DFT results

Within DFT-LDA, GaAlNP in P3m1 is found to have a volume of the conventional unit cell of 59.10 Å³ and a number of atoms in the cell of 4. Within r²SCAN+U, Ba4Fe3Ti(SO4)8 in P-1 is found to have a volume of the conventional unit cell of 662.9 Å³, a number of atoms in the cell of 48 and a volume per atom of 13.81 Å³. Ba2MnCd3Sb4 in P3m1 was studied in r²SCAN+rVV10, where its volume of the conventional unit cell equals 316.1 Å³ and its number of formula units Z equals 1. Within MACE-MPA-0 (machine-learned potential), Pb4ZnSn3Se4Te4 in C2/m is found to have a volume of the conventional unit cell of 992.9 Å³ and a number of formula units Z of 2. RuPb2 in P42/mnm was studied in DFT (r2SCAN), where its volume of the conventional unit cell equals 156.6 Å³, its number of formula units Z equals 2 and its volume per atom equals 26.09 Å³. breathing pyrochlore CuInCr4S8 was studied in DFT (PBE), where its volume of the conventional unit cell equals 1036 Å³ and its number of atoms in the cell equals 56. NaTlPbCl6 in P-31c was studied in r²SCAN+rVV10, where its volume of the conventional unit cell equals 501.5 Å³, its number of formula units Z equals 2 and its volume per atom equals 27.86 Å³. Within PET-OMat-S (machine-learned potential), LuAgS2 in I41/amd is found to have a volume of the conventional unit cell of 342.2 Å³ and a number of atoms in the cell of 16. Within r²SCAN+rVV10, Cu3PaSe4 in P-43m is found to have a volume of the conventional unit cell (Z = 1) of 196.6 Å³ and a volume per atom of 24.57 Å³. InGa2BAsP3 in Cm was studied in hybrid DFT (HSE06), where its volume of the conventional unit cell (16 atoms) equals 316.3 Å³ and its volume per atom equals 19.77 Å³. Within DFT (r2SCAN), Cd4P2I3 in Pbca is found to have a volume of the conventional unit cell (72 atoms) of 2124 Å³ and a volume per atom of 29.50 Å³. Within DFT (r2SCAN), LaZn6 in Pnma is found to have a volume of the conventional unit cell of 483.8 Å³ and a number of atoms in the cell of 28. Within DFT (r2SCAN), Ga7P4As3 in R3m is found to have a volume of the conventional unit cell (hexagonal axes, 42 atoms) of 894.1 Å³ and a volume per atom of 21.29 Å³. Mg2Ru3O8 in C2/m was studied in DFT (r2SCAN), where its volume of the conventional unit cell equals 283.1 Å³ and its number of atoms in the cell equals 26. PmScSiO5 in C2/c was studied in DFT (r2SCAN), where its volume of the conventional unit cell equals 827.5 Å³ and its number of formula units Z equals 8. K6H4ClF in C2/m was studied in DFT (PBEsol), where its volume of the conventional unit cell (Z = 2) equals 551.0 Å³. Within DFT (r2SCAN), ErNi3Si2 in P6/mmm is found to have a volume of the conventional unit cell of 81.57 Å³, a number of atoms in the cell of 6 and a volume per atom of 13.60 Å³. Within PET-OMat-S (machine-learned potential), Mn2Se3 in R-3 is found to have a volume of the conventional unit cell (hexagonal axes, 30 atoms) of 624.7 Å³. Within DFT (r2SCAN), CuAu5Ga4 in C2/m is found to have a volume of the conventional unit cell (20 atoms) of 354.2 Å³. CoPt2Ni4 in C2/m was studied in EAM (force field), where its volume of the conventional unit cell equals 164.8 Å³ and its number of atoms in the cell equals 14. LaY3Mn4Si4 in P4mm was studied in r²SCAN+rVV10, where its volume of the conventional unit cell equals 238.4 Å³ and its number of atoms in the cell equals 12. Within EAM (force field), CoNiCu in P4/nmm is found to have a volume of the conventional unit cell (Z = 2) of 67.83 Å³. Within r²SCAN+rVV10, Al4Se3S in P3m1 is found to have a volume of the conventional unit cell of 193.5 Å³ and a number of formula units Z of 1. Within RPBE, alpha-V2O5 in Pmmn (remark: it relaxed far from the starting structure) is found to have a volume of the conventional unit cell of 248.6 Å³ and a number of atoms in the cell of 14. Cd4SSe3 in P4/mmm was studied in DFT (PBEsol), where its volume of the conventional unit cell equals 172.5 Å³, its number of formula units Z equals 1 and its volume per atom equals 21.57 Å³. LiAg2PCl6 in R3 was studied in rev-vdW-DF2, where its volume of the conventional unit cell (hexagonal axes) equals 953.5 Å³ and its number of formula units Z equals 3. Within DFT (PBEsol), BaRuPb2O6 in R-3 is found to have a volume of the conventional unit cell (hexagonal axes) of 467.2 Å³, a number of formula units Z of 3 and a volume per atom of 15.57 Å³. Within PET-OMat-S (machine-learned potential), ScInGaN3 in Cm is found to have a volume of the conventional unit cell (Z = 4) of 336.7 Å³ and a volume per atom of 14.03 Å³. Within MACE-MPA-0 (machine-learned potential), MnW3B8 in Fmmm (remark: not the ground state) is found to have a volume of the conventional unit cell (Z = 4) of 408.5 Å³. Within r²SCANh, KTaN2 in I-42d is found to have a volume of the conventional unit cell (16 atoms) of 292.2 Å³. Within r²SCAN+rVV10, InTe2Se in P21/m is found to have a volume of the conventional unit cell (Z = 2) of 237.8 Å³. In3GaAlSb5 in Imm2 was studied in DFT (PBEsol), where its volume of the conventional unit cell equals 645.4 Å³ and its number of formula units Z equals 2.